{"formula": "UScPo3", "sg": "Cmcm", "xc": "r²SCAN+rVV10", "cohesion energy [eV/atom]": 4.44, "DOS(EF) [per eV per atom]": 0.10, "bare electronic specific heat coefficient γ [mJ/(mol K²)]": 1.15, "crystal density [g/cm^3]": 9.29, "formation energy per atom including spin-orbit coupling [eV/atom]": -0.792}
{"formula": "Ca3In12Sn", "sg": "P4/mmm", "xc": "r2SCAN meta-GGA", "cohesion energy [eV/atom]": 2.68, "DOS(EF) [per eV per atom]": 0.46, "bare electronic specific heat coefficient γ [mJ/(mol K²)]": 17.3, "crystal density [g/cm^3]": 6.45, "formation energy per atom including spin-orbit coupling [eV/atom]": -0.286}
{"formula": "Cr₅Rh₆Sn", "sg": "#71", "xc": "r2SCAN meta-GGA", "cohesion energy [eV/atom]": 4.66, "DOS(EF) [per eV per atom]": 0.82, "bare electronic specific heat coefficient γ [mJ/(mol K²)]": 23.2, "crystal density [g/cm^3]": 9.76, "formation energy per atom including spin-orbit coupling [eV/atom]": -0.212}
{"formula": "LaMn₂Ir₃", "sg": "#191", "xc": "r2SCAN meta-GGA", "cohesion energy [eV/atom]": 5.84, "DOS(EF) [per eV per atom]": 0.57, "bare electronic specific heat coefficient γ [mJ/(mol K²)]": 8.04, "crystal density [g/cm^3]": 13.07, "formation energy per atom including spin-orbit coupling [eV/atom]": -0.546}
{"formula": "V₆ZnAl₅", "sg": "#71", "xc": "r2SCAN meta-GGA", "cohesion energy [eV/atom]": 4.26, "DOS(EF) [per eV per atom]": 0.26, "bare electronic specific heat coefficient γ [mJ/(mol K²)]": 7.4, "crystal density [g/cm^3]": 4.81}
{"formula": "TiNbMn₂", "sg": "#225", "xc": "r2SCAN meta-GGA", "cohesion energy [eV/atom]": 4.46, "DOS(EF) [per eV per atom]": 0.48, "bare electronic specific heat coefficient γ [mJ/(mol K²)]": 4.52, "crystal density [g/cm^3]": 7.60}
{"formula": "AgIn₅", "sg": "#65", "xc": "r2SCAN meta-GGA", "cohesion energy [eV/atom]": 2.45, "DOS(EF) [per eV per atom]": 0.41, "bare electronic specific heat coefficient γ [mJ/(mol K²)]": 5.82, "crystal density [g/cm^3]": 7.79}
{"formula": "NiPd9Cu2", "sg": "P4/mmm", "xc": "r2SCAN meta-GGA", "cohesion energy [eV/atom]": 4.14, "DOS(EF) [per eV per atom]": 1.06, "bare electronic specific heat coefficient γ [mJ/(mol K²)]": 30.1, "crystal density [g/cm^3]": 11.22}
{"formula": "CuIn₄", "sg": "#123", "xc": "r2SCAN meta-GGA", "cohesion energy [eV/atom]": 2.72, "DOS(EF) [per eV per atom]": 0.38, "bare electronic specific heat coefficient γ [mJ/(mol K²)]": 4.50, "crystal density [g/cm^3]": 7.28}
{"formula": "TiPo", "sg": "#194", "xc": "r2SCAN meta-GGA", "cohesion energy [eV/atom]": 3.81, "DOS(EF) [per eV per atom]": 0.69, "bare electronic specific heat coefficient γ [mJ/(mol K²)]": 3.28, "crystal density [g/cm^3]": 8.14, "formation energy per atom including spin-orbit coupling [eV/atom]": -0.273}
{"formula": "CaIn₅Al", "sg": "#123", "xc": "r2SCAN meta-GGA", "cohesion energy [eV/atom]": 2.72, "DOS(EF) [per eV per atom]": 0.36, "bare electronic specific heat coefficient γ [mJ/(mol K²)]": 5.88, "crystal density [g/cm^3]": 5.94}
{"formula": "Ca₂In₁₇", "sg": "#166", "xc": "r2SCAN meta-GGA", "cohesion energy [eV/atom]": 2.52, "DOS(EF) [per eV per atom]": 0.38, "bare electronic specific heat coefficient γ [mJ/(mol K²)]": 17.1, "crystal density [g/cm^3]": 6.57}
{"formula": "K₄PtO₄", "sg": "#87", "xc": "r2SCAN meta-GGA", "cohesion energy [eV/atom]": 3.54, "DOS(EF) [per eV per atom]": 0.57, "bare electronic specific heat coefficient γ [mJ/(mol K²)]": 12.15, "crystal density [g/cm^3]": 4.25, "formation energy per atom including spin-orbit coupling [eV/atom]": -1.282}
{"formula": "Y2CoRuSi2", "sg": "P-4m2", "xc": "r2SCAN meta-GGA", "cohesion energy [eV/atom]": 5.56, "DOS(EF) [per eV per atom]": 0.43, "bare electronic specific heat coefficient γ [mJ/(mol K²)]": 6.06, "crystal density [g/cm^3]": 6.00}
{"formula": "MgIn₁₂Sn₆", "sg": "#148", "xc": "r2SCAN meta-GGA", "cohesion energy [eV/atom]": 2.58, "DOS(EF) [per eV per atom]": 0.46, "bare electronic specific heat coefficient γ [mJ/(mol K²)]": 20.7, "crystal density [g/cm^3]": 6.76, "formation energy per atom including spin-orbit coupling [eV/atom]": 0.059}
{"formula": "Mg₅In₁₂Sn₂", "sg": "#12", "xc": "r2SCAN meta-GGA", "cohesion energy [eV/atom]": 2.33, "DOS(EF) [per eV per atom]": 0.40, "bare electronic specific heat coefficient γ [mJ/(mol K²)]": 18.1, "crystal density [g/cm^3]": 6.02, "formation energy per atom including spin-orbit coupling [eV/atom]": -0.023}
{"formula": "TiCr₆Mn₂", "sg": "#12", "xc": "r2SCAN meta-GGA", "cohesion energy [eV/atom]": 3.54, "DOS(EF) [per eV per atom]": 0.42, "bare electronic specific heat coefficient γ [mJ/(mol K²)]": 8.82, "crystal density [g/cm^3]": 6.42}
{"formula": "CrCo₂Pt₉", "sg": "#123", "xc": "r2SCAN meta-GGA", "cohesion energy [eV/atom]": 5.54, "DOS(EF) [per eV per atom]": 1.08, "bare electronic specific heat coefficient γ [mJ/(mol K²)]": 30.5, "crystal density [g/cm^3]": 18.26, "formation energy per atom including spin-orbit coupling [eV/atom]": -0.182}
{"formula": "CaIn₅", "sg": "#65", "xc": "r2SCAN meta-GGA", "cohesion energy [eV/atom]": 2.61, "DOS(EF) [per eV per atom]": 0.40, "bare electronic specific heat coefficient γ [mJ/(mol K²)]": 5.70, "crystal density [g/cm^3]": 6.52}
{"formula": "NbCoAs2", "sg": "Pnma", "xc": "r2SCAN meta-GGA", "cohesion energy [eV/atom]": 4.69, "DOS(EF) [per eV per atom]": 0.50, "bare electronic specific heat coefficient γ [mJ/(mol K²)]": 4.72, "crystal density [g/cm^3]": 8.20}
{"formula": "Mn₂Ir", "sg": "#62", "xc": "r2SCAN meta-GGA", "cohesion energy [eV/atom]": 4.93, "DOS(EF) [per eV per atom]": 0.45, "bare electronic specific heat coefficient γ [mJ/(mol K²)]": 3.18, "crystal density [g/cm^3]": 12.07, "formation energy per atom including spin-orbit coupling [eV/atom]": -0.402}
{"formula": "Nb3Mn8Fe", "sg": "P3m1", "xc": "r2SCAN meta-GGA", "cohesion energy [eV/atom]": 4.12, "DOS(EF) [per eV per atom]": 0.65, "bare electronic specific heat coefficient γ [mJ/(mol K²)]": 18.4, "crystal density [g/cm^3]": 7.63}
{"formula": "SrRh₂GeAs", "sg": "#107", "xc": "r2SCAN meta-GGA", "cohesion energy [eV/atom]": 4.75, "DOS(EF) [per eV per atom]": 0.52, "bare electronic specific heat coefficient γ [mJ/(mol K²)]": 6.10, "crystal density [g/cm^3]": 7.64}
{"formula": "Ti₂Mn₃Fe", "sg": "#194", "xc": "r2SCAN meta-GGA", "cohesion energy [eV/atom]": 4.05, "DOS(EF) [per eV per atom]": 0.70, "bare electronic specific heat coefficient γ [mJ/(mol K²)]": 9.90, "crystal density [g/cm^3]": 6.65}
{"formula": "Ba₂Rh₄InSn", "sg": "#164", "xc": "r2SCAN meta-GGA", "cohesion energy [eV/atom]": 4.39, "DOS(EF) [per eV per atom]": 0.42, "bare electronic specific heat coefficient γ [mJ/(mol K²)]": 7.84, "crystal density [g/cm^3]": 7.46, "formation energy per atom including spin-orbit coupling [eV/atom]": -0.451}
{"formula": "BiNiTe", "sg": "P3m1", "xc": "r²SCAN+rVV10", "cohesion energy [eV/atom]": 3.49, "DOS(EF) [per eV per atom]": 0.38, "bare electronic specific heat coefficient γ [mJ/(mol K²)]": 2.67, "crystal density [g/cm^3]": 9.28, "formation energy per atom including spin-orbit coupling [eV/atom]": -0.157}
{"formula": "Ce₃Si₂", "sg": "#127", "xc": "r2SCAN meta-GGA", "cohesion energy [eV/atom]": 4.89, "DOS(EF) [per eV per atom]": 1.16, "bare electronic specific heat coefficient γ [mJ/(mol K²)]": 13.65, "crystal density [g/cm^3]": 6.14, "measured": "density 5.979 g/cm³ (X-ray)"}
{"formula": "LaBiSe", "sg": "#139", "xc": "r²SCAN+rVV10", "cohesion energy [eV/atom]": 4.82, "DOS(EF) [per eV per atom]": 0.09, "bare electronic specific heat coefficient γ [mJ/(mol K²)]": 0.60, "crystal density [g/cm^3]": 8.05, "formation energy per atom including spin-orbit coupling [eV/atom]": -1.656}
{"formula": "In₈Ga₂Bi", "sg": "#12", "xc": "r2SCAN meta-GGA", "cohesion energy [eV/atom]": 2.41, "DOS(EF) [per eV per atom]": 0.45, "bare electronic specific heat coefficient γ [mJ/(mol K²)]": 11.8, "crystal density [g/cm^3]": 7.40, "formation energy per atom including spin-orbit coupling [eV/atom]": 0.059}
{"formula": "Ti₂Mo₃Si₄", "sg": "#14", "xc": "r2SCAN meta-GGA", "cohesion energy [eV/atom]": 5.57, "DOS(EF) [per eV per atom]": 0.66, "bare electronic specific heat coefficient γ [mJ/(mol K²)]": 13.95, "crystal density [g/cm^3]": 6.24}
{"formula": "NiIn₅", "sg": "#51", "xc": "r2SCAN meta-GGA", "cohesion energy [eV/atom]": 2.85, "DOS(EF) [per eV per atom]": 0.36, "bare electronic specific heat coefficient γ [mJ/(mol K²)]": 5.10, "crystal density [g/cm^3]": 7.87}
{"formula": "Ti4NbMn5", "sg": "P4/mmm", "xc": "r2SCAN meta-GGA", "cohesion energy [eV/atom]": 4.23, "DOS(EF) [per eV per atom]": 0.75, "bare electronic specific heat coefficient γ [mJ/(mol K²)]": 17.6, "crystal density [g/cm^3]": 6.66}